[DFT-r2SCAN] Ca2PtSn3 [Fmmm]: CIELAB lightness = 76, a* value = -1, CIELAB b* = 7, CIELAB chroma C* = 7
[DFT-r2SCAN] trigonal magnesium indium antimonide (Mg₅InSb₄) [P-3m1]: density ρ = 4.44 g/cm³, signed distance to the hull of all other phases (positive above) = 70 meV atom⁻¹, cohesive energy = 2.50 eV atom⁻¹, D(E_F) = 0.22 per eV per atom
[r2SCAN + SOC] E-phase TiNiSi (remark: The undoped crystal's own electrons and holes change the coefficient by 10 μV/K or more up to 10²¹ per cm³ at 300 K, up to 10²¹ at 600 K and up to 10²¹ at 900 K, and the second set's often at heavier doping and lower temperature too. Those values, of which some even have their sign reversed, hang on the overlap, and on giving electrons and holes the same relaxation time. HSE06 gives these bands no gap): thermopower S (undoped, c direction, 300 K) = -55 μV/K, thermopower S (undoped, c direction, 600 K) = -58 μV/K, thermopower S (undoped, c direction, 900 K) = -64 μV/K
[r2SCAN+rVV10] rhombohedral sodium silver yttrium chloride (Na₂AgYCl₆) [R3]: principal component of the electric field gradient at the silver site = 1.59 ×10²¹ V/m², η_Q(Ag) = 0.00, principal component of the electric field gradient at the yttrium site = 0.20 ×10²¹ V/m², η_Q(Y) = 0.00
[DFT-PBEsol] cubic yttrium zirconium carbide (Y₆Zr₂₁C₂₆) [Fm-3m]: enthalpy of formation = -0.74 eV atom⁻¹
[DFT-HSE06] tetragonal copper(I) tetrabromoaluminate (CuAlBr₄) [I-4]: elastic stiffness coefficient c33 = 16.14 GPa, elastic stiffness coefficient c44 = 7.98 GPa, Poisson's ratio (Hill) = 0.186, v_L (polycrystal) = 1.945 km s⁻¹, polycrystalline transverse sound velocity = 1.207 km s⁻¹, Debye temperature (elastic) = 124.4 K
[an independent-particle absorption spectrum (r2SCAN+rVV10, shifted to HSE06's gap)] cubic indium aluminum phosphide (In₇AlP₈) [F-43m]: photon energy at α = 1 × 10⁴ cm⁻¹ = 1.73 eV, zero-frequency birefringence at the independent-particle level = 0.000, variation of the optical absorption onset with polarisation = 0.00 eV, static refractive index in the independent-particle approximation = 2.97, ε_∞ (IPA) = 8.83, theoretical maximum solar cell efficiency for a film 50 nm thick = 10.5 %
[r2SCAN+U] cubic lanthanum copper nickel oxide (LaCu₃Ni₄O₁₂) [Im-3]: N(E_F) = 0.18 per eV per atom
[DFT-r2SCAN] orthorhombic intermetallic Mn₂CoSn₃ [Cmmm]: bulk modulus B_0 = 60 GPa
[DFT-r2SCAN] GdRu4Sn6 [I-42m] (remark: metallic, and in good metals electrons carry most of the heat): Pugh ratio (K/G) = 2.07, longitudinal speed of sound = 4.84 km s⁻¹, transverse sound velocity = 2.63 km s⁻¹, mean acoustic wave velocity = 2.93 km s⁻¹, Debye temperature = 316 K, κ_min = 0.74 W m-1 K-1
[HSE12] InGeTe3 [P-31m], sheet, 1 layer (remark: doubtful): directionally averaged hole effective mass (harmonic mean) = 0.275 m_e
[DFT-r2SCAN] orthorhombic intermetallic YFe₇Co₅ [Imm2]: site-projected magnetic moment of Y = -0.31 μB
[DFT-r2SCAN] TaPdPtCu [I-4m2]: G = 82.7 GPa, modulus of elasticity in tension = 222 GPa, lateral contraction ratio ν = 0.35, density ρ = 15.5 g/cm³, B = 239 GPa, universal anisotropy index (5G_V/G_R + K_V/K_R − 6) = 1.6
[DFT-r2SCAN] Au2InGa [P21/m]: width of the photon-energy range with hyperbolic dispersion = 0.00 eV, average interband contribution to Im(ε) in the 800–2500 nm range = 62
[DFT-r2SCAN] cubic intermetallic Sc₂PtZn [Fm-3m]: N(E_F) = 0.50 per eV per atom
[r2SCAN+D4] rhombohedral gold bismuth telluride (AuBi₄Te₂) [R3m]: magnetic moment per atom = 0.00 μ_B/atom
[DFT-r2SCAN] monoclinic Na₂ZnHfSeS₃ [Cm]: enthalpy of formation = -1.32 eV atom⁻¹
[DFT-PBEsol] trigonal rubidium rhodium telluride (RbRhTe₂) [P-3m1]: mean atomic volume = 28.8 Å3/atom
[r2SCAN+rVV10 with HSE06 band edges] Pbam PbZrO3(011) on Pmc21 ScAlN2(100) [wurtzite (11-20)]: valence band step from the substrate to the film = -0.86 eV, conduction band step from the substrate to the film = -1.54 eV
[DFT-r2SCAN] monoclinic Al₂GeS₄ [C2/m]: distance to the convex hull = 96 meV atom⁻¹, cohesive energy = 4.15 eV atom⁻¹, density ρ = 3.15 g/cm³
[DFT-r2SCAN] trigonal MgCdSSe [P3m1]: lowest zone-center optical phonon frequency (negative if imaginary) = 59.05 cm-1, average κ_L at 300 K = 9.749 W m-1 K-1, lattice thermal conductivity κ_⊥ (normal to c) at 300 K = 10.86 W m-1 K-1, phonon thermal conductivity along the c-axis at 300 K = 7.524 W m-1 K-1, average lattice thermal conductivity of the isotopically pure crystal at 300 K = 10.09 W m-1 K-1
[r2SCAN with hybrid band edges] Zr₀.₉Ta₀.₁O₂.₀₅ gate dielectric on 4H-SiC (remark: a learned potential made the glass): valence band discontinuity (barrier for holes) = 2.094 eV
[DFT-r2SCAN] hexagonal titanium zinc gallium carbide (Ti₉Zn₃Ga₂C₄) [P-6m2] (remark: the magnetic order is undecided): largest atomic magnetic moment = 0.88 μB, net magnetization = 0.06 T, absolute value of the spin polarization at E_F = 1 %, energy change from FM to the most stable non-FM ordering = 0.0 meV per magnetic atom
[r2SCAN shifted to the HSE06 gap] trigonal CsNp(PO₄)₂ [P-3]: ordinary refractive index at 589 nm = 1.78, refractive index for 589 nm light polarised parallel to the c-axis = 1.80
[DFT-r2SCAN] monoclinic platinum titanium sulfide (PtTi₄S₈) [C2/m]: mean atomic volume = 18.2 Å3/atom
[r2SCAN+rVV10] cubic BN(110) on top of cubic Fe(110) (remark: this method missed its lab check): film-normal component of the film material's bulk static dielectric tensor = 6.94, optical permittivity ε_opt of the film material (bulk crystal, along the film normal) = 4.47
[DFT-r2SCAN] tetragonal intermetallic Pt₂Cu₅Au [I4/mmm]: Cu–Au nearest-neighbor distance = 2.63 Å, NN Cu–Cu separation = 2.63 Å, Pt–Cu nearest-neighbor distance = 2.63 Å
[r2SCAN+rVV10] ScTi3Sb4 [R-3m] (remark: the magnetic order is undecided): largest atomic magnetic moment = 0.17 μB, net magnetization = 0.00 T, absolute value of the spin polarization at E_F = 0.00 %, energy change from FM to the most stable non-FM ordering = 0.0 meV per magnetic atom
[DFT-r2SCAN] hexagonal barium zinc silicide (BaZnSi) [P6₃/mmc]: mean atomic volume = 26.8 Å3/atom
[PET-OMAD-S+D3(BJ) (machine-learned potential)] Pd2Se3 [Cmcm], sheet, 3 layers: cleavage energy E_cl = 0.75 J m⁻²
[DFT-r2SCAN] orthorhombic praseodymium samarium telluride (PrSmTe₃) [Pnma]: G = 28 GPa, modulus of elasticity in tension = 73 GPa
[r2SCAN+rVV10] monoclinic lithium americium bromide (Li₃AmBr₆) [C2]: distance to the convex hull = 27 meV atom⁻¹, cohesive energy = 3.39 eV atom⁻¹, density ρ = 4.70 g/cm³, heat of formation with spin-orbit effects included = -1.761 eV atom⁻¹